* NdIrSi3 [I4mm]: PBEsol+U unit-cell volume 173.5 Å³, number of atoms in the cell 10
* CaZnCl4 [P2/m]: rVV10 unit-cell volume 146.5 Å³, number of formula units Z 1
* rhombohedral NiPt<sub>3</sub>As<sub>8</sub> [R-3]: PET-OMat-S (machine-learned potential) unit-cell volume (hexagonal axes, Z = 3) 648.0 Å³
* orthorhombic C<sub>3</sub>Si<sub>5</sub> [Amm2]: DFT (PBEsol) unit-cell volume 198.7 Å³, number of formula units Z 2
* hexagonal CsSrCO<sub>3</sub>F [P-6m2]: DFT (r2SCAN) unit-cell volume (7 atoms) 123.6 Å³
* monoclinic RbWMo<sub>2</sub>S<sub>3</sub> [Pm]: r2SCAN+rVV10 unit-cell volume (Z = 2) 306.5 Å³, volume per atom 21.89 Å³
* tetragonal SrMoIr [P4/nmm]: DFT (r2SCAN) unit-cell volume 145.2 Å³, number of formula units Z 2
* rhombohedral In<sub>3</sub>Al<sub>2</sub>P<sub>3</sub>As<sub>2</sub> [R3m]: PET-MAD-S 1.6 (machine-learned potential) unit-cell volume (hexagonal axes) 737.2 Å³, number of atoms in the cell 30, volume per atom 24.57 Å³
* tetragonal BaZrO<sub>3</sub> [I4/mcm]: r2SCAN+rVV10 unit-cell volume (Z = 4) 294.8 Å³
* rhombohedral Li<sub>4</sub>NCl [R-3m]: PET-MAD-S 1.6 (machine-learned potential) unit-cell volume (hexagonal axes) 226.3 Å³, number of formula units Z 3
* Ti<sub>2</sub>InN MAX phase: DFT (LDA) unit-cell volume 109.9 Å³, number of atoms in the cell 8
* ilmenite-type MgGeO3 [R-3]: TM unit-cell volume (hexagonal axes, Z = 6) 293.1 Å³, volume per atom 9.772 Å³
* tetragonal NbFe<sub>4</sub>P<sub>2</sub> [P4<sub>2</sub>/mnm]: DFT (r2SCAN) unit-cell volume (14 atoms) 169.7 Å³
* tetragonal TiSiO<sub>4</sub> [I-4]: DFT (LDA) unit-cell volume (12 atoms) 243.1 Å³
* Ca4CdTl3 [I4/mmm]: DFT (r2SCAN) unit-cell volume 453.9 Å³, number of formula units Z 2
* rhombohedral LiZnAsO<sub>4</sub> [R3]: DFT (r2SCAN) unit-cell volume (hexagonal axes) 1603 Å³, number of formula units Z 18, volume per atom 12.72 Å³
* monoclinic CaIn<sub>6</sub>Bi<sub>2</sub> [C2/m]: r2SCAN+rVV10 unit-cell volume (Z = 2) 514.1 Å³
* ZnO [P42/mnm]: DFT (PBEsol) unit-cell volume (8 atoms) 98.57 Å³
* tetragonal Pb<sub>4</sub>C<sub>3</sub>Ge [P-4m2]: DFT (r2SCAN) unit-cell volume (8 atoms) 174.5 Å³
* cubic Laves phase ZrMo<sub>2</sub>: DFT (r2SCAN) unit-cell volume 438.1 Å³, number of formula units Z 8, volume per atom 18.25 Å³
* niningerite (MgS): MACE-MPA-0+D3(BJ) (machine-learned potential) unit-cell volume 136.0 Å³, number of formula units Z 4, volume per atom 17.00 Å³
* LiHgTa2O6 [R-3]: r2SCAN+rVV10 unit-cell volume (hexagonal axes, Z = 6) 872.4 Å³, volume per atom 14.54 Å³
* hexagonal GaAl<sub>2</sub>B<sub>3</sub>N<sub>6</sub> [P-6m2]: rVV10 unit-cell volume 153.7 Å³, number of formula units Z 1
* TiV3Mo2Si2 [C2]: DFT (r2SCAN) unit-cell volume (Z = 2) 219.7 Å³
* tetragonal Al<sub>5</sub>P<sub>3</sub>As<sub>2</sub> [I-4m2]: PET-MAD-S 1.6 (machine-learned potential) unit-cell volume 429.2 Å³, number of atoms in the cell 20
* tetragonal BaZnPF [P4/nmm]: DFT (PBE) unit-cell volume (Z = 2) 167.1 Å³
* zinc-blende CdS: MACE-MPA-0 (machine-learned potential) unit-cell volume (Z = 4) 210.4 Å³
* L12 LaPb<sub>3</sub> [Pm-3m]: MACE-MPA-0 (machine-learned potential) unit-cell volume 121.9 Å³, number of formula units Z 1
* monoclinic NaBO<sub>2</sub> [Cc]: MACE-MPA-0 (machine-learned potential) unit-cell volume (Z = 4) 213.3 Å³
* α-Ti: MACE-MPA-0 (machine-learned potential) unit-cell volume 34.56 Å³, number of atoms in the cell 2, volume per atom 17.28 Å³
* monoclinic MgHgZn<sub>4</sub>O<sub>6</sub> [Cm]: DFT (PBEsol) unit-cell volume 304.2 Å³, number of formula units Z 2
* tetragonal HfTi<sub>2</sub>CN<sub>2</sub> [I4mm]: MACE-MPA-0 (machine-learned potential) unit-cell volume (Z = 2) 127.1 Å³, volume per atom 10.59 Å³